crystal & space group & case & method & remark & result \\
\hline
wolframite-type magnesium molybdate & - & Mo-site Nb & r2SCAN with HSE06 band edges & - & unpaired electrons (charge +3) 0.00; unpaired electrons (charge +1) 0.00; unpaired electrons (charge 0) 1; unpaired electrons (charge -1) 0.00 \\
yttrium carbodiimide & R-3c, No. 167 & Li interstitial & r2SCAN with HSE06 band edges & further charges may be stable & unpaired electrons (charge +1) 0.00; unpaired electrons (charge 0) 1 \\
scandium tellurate & P42/mnm, No. 136 & Te vacancy & r2SCAN with HSE06 band edges & - & unpaired electrons (charge +4) 0.00; unpaired electrons (charge +3) 1; unpaired electrons (charge +1) 1; unpaired electrons (charge 0) 0.00; unpaired electrons (charge -1) 1; unpaired electrons (charge -2) 0.00 \\
magnesium orthovanadate & R-3m, No. 166 & O vacancy, Wyckoff site 18h, x = 0.15, y = 0.85, z = 0.58 & r2SCAN with HSE06 band edges & further charges may be stable & unpaired electrons (charge +2) 0.00; unpaired electrons (charge +1) 1 \\
CaB4S7 & Pmn21, No. 31 & B self-interstitial & r2SCAN with HSE06 band edges & further charges may be stable & unpaired electrons (charge +3) 0.00; unpaired electrons (charge +2) 1; unpaired electrons (charge +1) 0.00; unpaired electrons (charge -1) 0.00 \\
tetragonal rutile tin dioxide & - & O-site N & r2SCAN with HSE06 band edges & further charges may be stable & unpaired electrons (charge 0) 1; unpaired electrons (charge -1) 0.00 \\
SrMgP3O2N5 & P21/c, No. 14 & Mg-site Mn & r2SCAN with HSE06 band edges & - & unpaired electrons (charge +2) 3; unpaired electrons (charge +1) 4; unpaired electrons (charge 0) 5; unpaired electrons (charge -1) 4; unpaired electrons (charge -3) 4 \\
barium nitride hydride & R-3m, No. 166 & Ba-site Fe & r2SCAN with HSE06 band edges & further charges may be stable & unpaired electrons (charge +3) 3; unpaired electrons (charge +1) 3 \\
ZrO2 & Pca21 & Ru on Zr's site & r2SCAN with HSE06 band edges & - & unpaired electrons (charge +3) 1; unpaired electrons (charge +2) 2; unpaired electrons (charge +1) 3; unpaired electrons (charge 0) 2; unpaired electrons (charge -1) 1 \\
ZnBeSe2 & I-42d, No. 122 & Zn-site Al & r2SCAN with HSE06 band edges & - & unpaired electrons (charge +1) 0.00; unpaired electrons (charge 0) 1; unpaired electrons (charge -1) 0.00 \\
BaAl4S7 & Pmn21, No. 31 & Ba-site K & r2SCAN with HSE06 band edges & - & unpaired electrons (charge +3) 0.00; unpaired electrons (charge 0) 1; unpaired electrons (charge -1) 0.00 \\
Sr6SnO8 & Fm-3m, No. 225 & antisite Sr on the Sn sublattice & r2SCAN with HSE06 band edges & - & unpaired electrons (charge 0) 2; unpaired electrons (charge -1) 1; unpaired electrons (charge -2) 0.00 \\
Li8Ta2O9 & P-1, No. 2 & antisite Ta on the Li sublattice, Wyckoff position 2i (0.29, 0.63, 0.05) & r2SCAN with HSE06 band edges & further charges may be stable & unpaired electrons (charge +4) 0.00; unpaired electrons (charge +2) 0.00; unpaired electrons (charge 0) 0.00; unpaired electrons (charge -1) 1; unpaired electrons (charge -2) 0.00 \\
Ruddlesden-Popper Sr2SnO4 & I4/mmm & interstitial Sn & r2SCAN with HSE06 band edges & further charges may be stable & unpaired electrons (charge +4) 0.00; unpaired electrons (charge +2) 0.00; unpaired electrons (charge +1) 1; unpaired electrons (charge 0) 0.00 \\
BaSc2Si3O10 & P21/m & Zr on Sc's site & r2SCAN with HSE06 band edges & - & unpaired electrons (charge +1) 0.00; unpaired electrons (charge 0) 1; unpaired electrons (charge -1) 0.00 \\
silver cobalt oxide & P63/mmc, No. 194 & O-site F, reduced coordinates (0, 0, 0.09), position 4e & r2SCAN with HSE06 band edges & further charges may be stable & unpaired electrons (charge +1) 0.00; unpaired electrons (charge 0) 1 \\
LaCuOS & P4/nmm & O vacancy & r2SCAN with HSE06 band edges & further charges may be stable & unpaired electrons (charge +2) 0.00; unpaired electrons (charge +1) 1; unpaired electrons (charge 0) 0.00 \\
CsGaSe3 & P21/c, No. 14 & Ga vacancy & r2SCAN+rVV10 with HSE06 band edges & further charges may be stable & unpaired electrons (charge +1) 0.00; unpaired electrons (charge 0) 1; unpaired electrons (charge -1) 0.00 \\
Be2PN3 & Cmc21 & Mn on Be's site & r2SCAN with HSE06 band edges & - & unpaired electrons (charge -3) 2 \\
Mg2SnGeP4 & I-4, No. 82 & Ge-site Al & r2SCAN with HSE06 band edges & further charges may be stable & unpaired electrons (charge 0) 1; unpaired electrons (charge -1) 0.00 \\
MgBeSn2P4 & I-4, No. 82 & antisite Mg on the Sn sublattice, Wyck. 2d, x/a = 0, y/b = 0.5, z/c = 0.75 & r2SCAN with HSE06 band edges & further charges may be stable & unpaired electrons (charge -1) 1; unpaired electrons (charge -2) 0.00 \\
NiAs-type magnesium telluride & P63/mmc, No. 194 & Te-site O & r2SCAN+rVV10 with HSE06 band edges & - & unpaired electrons (charge +1) 1; unpaired electrons (charge 0) 0.00 \\
La2W2O9 & P-1 & W on La's site, site 2i at 0.12 0.41 0.27 & r2SCAN with HSE06 band edges & - & unpaired electrons (charge +3) 0.00; unpaired electrons (charge +2) 1; unpaired electrons (charge -2) 1 \\
lithium metaborate & I-42d, No. 122 & O self-interstitial & r2SCAN with HSE06 band edges & - & unpaired electrons (charge +1) 1; unpaired electrons (charge 0) 0.00; unpaired electrons (charge -2) 0.00 \\